DFT results

vdW-DF-cx run on Re2AlSi2 [I4/mmm, No. 139] finished: net magnetic moment = 0.00 μB/formula unit